Computed values

Crystal, Space group, Case, Theory, Remark, Result
C2/c Y2SiO5(20-1) on Cmcm CaSO4(001), -, -, r²SCAN+rVV10, -, ideal work of separation 1.09 J m⁻²; smallest cross-interface atomic separation 2.23 Å; interface dipole potential step ΔV -0.41 eV
Ba₀.₉₀₅Pb₀.₀₉₅TiO₃, #99, configurationally random alloy, r2SCAN, "The cell didn't keep the structure that is given, since the atoms of one kind of site moved 0.10 Å together, so its values are those of a distorted form", mixing energy 0.3 meV per atom; alloy interaction parameter 0.015 eV per shared site; mass density 6.14 g/cm^3; relative excess volume V^E/V_Vegard -0.2 %